Calculated properties

compound & space group & functional & result \\
\hline
hexagonal Ti3Ni3BP2 & P-62m, no. 189 & DFT-r2SCAN & volume of the conventional unit cell 105.0 Å³; number of formula units Z 1 \\
hexagonal VGa2 & P6222, no. 180 & HSE12 & volume of the conventional unit cell 133.1 Å³; number of atoms in the cell 9 \\
orthorhombic ZrFe2GeC & Cmcm, no. 63 & DFT-r2SCAN & volume of the conventional unit cell 263.0 Å³; number of formula units Z 4 \\
tetragonal SnGe4S2Te3 & I4mm, no. 107 & PET-OMAD-S (machine-learned potential) & volume of the conventional unit cell 493.5 Å³; number of atoms in the cell 20 \\
orthorhombic RuCuO3 & Pmmm, no. 47 & DFT-r2SCAN & volume of the conventional unit cell 55.68 Å³; number of formula units Z 1; volume per atom 11.14 Å³ \\
orthorhombic Co5PtAl2 & Amm2, no. 38 & DFT-PBEsol & volume of the conventional unit cell 186.5 Å³; number of formula units Z 2 \\
monoclinic Cs3Ir8O16 & C2/m, no. 12 & DFT-r2SCAN & volume of the conventional unit cell 940.7 Å³; number of formula units Z 2; volume per atom 17.42 Å³ \\
tetragonal Sc2Zr2Cd & I4/mmm, no. 139 & DFT-PBEsol & volume of the conventional unit cell (10 atoms) 219.0 Å³ \\
monoclinic NiPd4Bi & C2/m, no. 12 & DFT-PBEsol & volume of the conventional unit cell (Z = 2) 184.5 Å³; volume per atom 15.37 Å³ \\
YZnPO & R-3m & DFT-HSE06 & volume of the conventional unit cell (hexagonal axes, Z = 6) 395.3 Å³; volume per atom 16.47 Å³ \\
orthorhombic RuPtCu2Al8 & C222, no. 21 & MACE-MPA-0 (machine-learned potential) & volume of the conventional unit cell 370.5 Å³; number of formula units Z 2 \\
Fe4Sb4Se3S & P1 & DFT-r2SCAN & volume of the conventional unit cell 211.0 Å³; number of formula units Z 1 \\
orthorhombic Si5Ge2Sn3 & Imm2, no. 44 & DFT-r2SCAN & volume of the conventional unit cell 494.0 Å³; number of atoms in the cell 20 \\
NiAs-type SnCu & - & PET-OMAD-S (machine-learned potential) & volume of the conventional unit cell 72.99 Å³; number of atoms in the cell 4 \\
rhombohedral NaLiTa2O6 & R3, no. 146 & DFT-PBEsol & volume of the conventional unit cell (hexagonal axes, 30 atoms) 336.9 Å³ \\
cubic Ti & Im-3m, no. 229 & DFT-r2SCAN & volume of the conventional unit cell 34.35 Å³; number of atoms in the cell 2 \\